* AgInS4Sn (Imma), electron carriers: HSE06 + SOC S at carrier concentration 1e+18 cm⁻³ and T = 600 K -374 μV/K, S at carrier concentration 1e+19 cm⁻³ and T = 600 K -189 μV/K, S at carrier concentration 1e+20 cm⁻³ and T = 600 K -82 μV/K
* Ba4InIr3O12 (C2/m): r2SCAN magnetic moment 0.00 Bohr magnetons per atom
* Ba3Cr2MoO9(10-12) surface (P63/mmc), outermost layer Ba (out of BaO2), subsurface half a layer of Ba, 2 O (out of BaO2) and Cr: r2SCAN+U site-projected magnetic moment of the outermost Cr atoms 2.09 Bohr magnetons
* NaPuRbS3 (P21/m): r2SCAN+rVV10 effective electron mass in the b direction 7.3 m_e, electron effective mass at 17° from c* 14 m_e
* Ge6Se8Sn (R-3): r2SCAN+rVV10 11 component of the elastic stiffness tensor in Voigt notation 86.2 GPa, 12 component of the elastic stiffness tensor in Voigt notation 18.3 GPa, 13 component of the elastic stiffness tensor in Voigt notation 11.0 GPa, 33 component of the elastic stiffness tensor in Voigt notation 27.0 GPa, 44 component of the elastic stiffness tensor in Voigt notation 5.8 GPa, 14 component of the elastic stiffness tensor in Voigt notation -0.7 GPa
* wurtz-stannite CCdTS, Dy-for-Cd substitution, growth conditions giving the lowest defect formation energy: r2SCAN with HSE06 band edges energy of defect formation with the Fermi level at the gap centre 0.92 eV
* Br3H2Tl (C2/c): r2SCAN+rVV10 computed minimum vertical band gap in the presence of SOC 3.91 eV
* Ni4Sb4TiZr2 (I-42m), T/K = 600: r2SCAN Λ_median of heat-carrying phonons 30 nm, median heat-carrier speed 2.8 km s⁻¹, median relaxation time of heat-carrying phonons 9.5 ps
* CsGeOS2Tl (C2/m): r2SCAN+rVV10 occupation n_3p per S atom 4.7, band center ε_3p − E_VBM of occupied S states -1.70 eV
* amorphous HfAlZrOxNy (Hf:Al:Zr = 77:15:8, O:N = 58:42): r2SCAN+rVV10 (remark: a learned potential made the glass) vibrational specific heat (harmonic, T = 500 K) 0.330 kJ/(kg K), vibrational specific heat (harmonic, T = 600 K) 0.342 kJ/(kg K)
* AlO6Pb2Ta (Fm-3m): r2SCAN harmonic mean of the directional hole effective masses 0.463 m_e
* MnPb4 (Fmmm), +1% biaxial strain in the (001) plane: PBEsol+DMFT (remark: not the ground state) computed bandgap 0.00 eV
* Cu4RuSc5 (P4/mmm): r2SCAN Sc 3d PDOS at EF (states/eV/Sc atom) 0.73, Ru 4d PDOS at EF (states/eV/Ru atom) 0.31, Cu 3d PDOS at EF (states/eV/Cu atom) 0.11
* CuGeRhRu (F-43m): r2SCAN plasma energy 5.64 eV, r.m.s. Fermi speed 3.87 ×10⁵ m/s, product of electrical resistivity ρ and carrier mean free path λ 7.04 ×10⁻¹⁶ Ω m²
* Ga5N2As3 (Imm2), on the lattice of Ga5N2P3: PET-OMAD-S (machine-learned potential) lowest Γ-point phonon frequency excluding acoustic modes (imaginary reported as negative) 44.17 cm^-1
* YSc(AsO4)2 (I-4m2), at 300 K: r2SCAN frequency at 50% cumulative lattice thermal conductivity for 100 nm grains 93 cm^-1, frequency at 90% cumulative lattice thermal conductivity for 100 nm grains 242 cm^-1
* La2O10Te2W(100) surface (C2/c): r2SCAN (remark: on (100), next to La and O) r2SCAN H2* dissociation barrier 1.07 eV, r²SCAN barrier height Eb for dissociative chemisorption of gaseous H2 0.974 eV, H2 dissociation TS energy (r2SCAN) 0.97 eV
* Sr6Au(CN2)2N3 (P21212): r2SCAN ratio of bulk to shear moduli (K/G) 2.21, longitudinal sound velocity 4.51 km s⁻¹, shear-wave speed cs 2.39 km s⁻¹, average sound velocity 2.68 km s⁻¹, Debye characteristic temperature 305 K, lower limit of lattice thermal conductivity 0.76 W m-1 K-1
* full-Heusler Fe2GeTi: r2SCAN (remark: without LO-TO splitting) highest optical phonon frequency at Γ 306 cm^-1
* PPdSr (P213): r2SCAN electric field gradient Vzz at Sr 0.49 ×10²¹ V/m², asymmetry parameter of the electric field gradient at Sr 0.00, magnitude of CQ(Sr) 3.65 MHz, max. NQR freq. (Sr) 0.608 MHz, electric field gradient Vzz at P -1.61 ×10²¹ V/m², asymmetry parameter of the electric field gradient at P 0.00
* SrBi2O6 (P-31m), at 2.5 GPa: HSE06 computed direct gap Eg,dir 3.092 eV, harmonic mean of the directional hole effective masses 4.253 m_e
* Au2BaCaIn (I-4m2): r2SCAN unscreened Drude plasma frequency ħω_p 3.80 eV, lowest bare plasma energy over all polarisations 3.40 eV, lowest bulk plasmon energy 8.91 eV, Q_LSP (−ε′/ε″) at 633 nm 0.63, solar-weighted absorptance of an optically thick sample 39 %, VLT (10 nm film) 40 %
* YNi2Ga2 (Fddd): HSE06 lowest Γ-point phonon frequency excluding acoustic modes (imaginary reported as negative) 55.49 cm^-1
* lithium ditungstate (P-1), F-for-O substitution, 2i, frac. coords. 0.08 0.71 0.87, growth conditions minimizing the defect's E_form: r2SCAN with HSE06 band edges (remark: further charges may be stable) formation energy (charge +1, Fermi level at VBM) -2.43 eV, formation energy (charge 0, Fermi level at VBM) 1.30 eV